compound	space group	functional	result
Ta$_{2}$W$_{2}$Cu	No. 139	LAK	cell volume (Z = 2) 165.0 Å³
CeSmRh4In2	R-3m	DFT (PBE)	volume of the unit cell (hexagonal axes, 24 atoms) 458.9 Å³
zinc-blende InAs	F-43m	r2SCAN+D4	unit-cell volume (Z = 4) 225.5 Å³
ordered Ge$_{0.75}$Si$_{0.25}$	No. 156	Tersoff (force field)	unit cell volume (8 atoms) 175.5 Å³; volume per atom 21.94 Å³
Rb$_{3}$ScF$_{6}$	No. 225	WC	unit-cell volume (Z = 4) 787.3 Å³
AgYS$_{2}$	No. 166	DFT (r2SCAN)	conventional cell volume (hexagonal axes) 257.4 Å³; number of atoms in the cell 12; volume per atom 21.45 Å³
Ir$_{19}$Al$_{17}$Si$_{25}$	No. 44	DFT (r2SCAN)	unit cell volume (Z = 2) 1842 Å³
ZnSeO3	Pbca	DFT (PBEsol)	cell volume (Z = 8) 537.2 Å³; volume per atom 13.43 Å³
RuSn$_{3}$Pb$_{5}$	No. 38	r2SCAN+SOC	unit-cell volume 496.3 Å³; number of atoms in the cell 18
Y$_{2}$ScNi	No. 62	DFT (PBEsol)	volume of the conventional unit cell (16 atoms) 373.0 Å³
PtHg$_{2}$	No. 123	vdW-DF3-opt2	unit cell volume 67.26 Å³; number of atoms in the cell 3
ordered NaTa$_{0.5}$Nb$_{0.5}$S$_{3}$	No. 225	PET-MAD-S 1.6+D3(BJ) (machine-learned potential)	unit cell volume (40 atoms) 887.6 Å³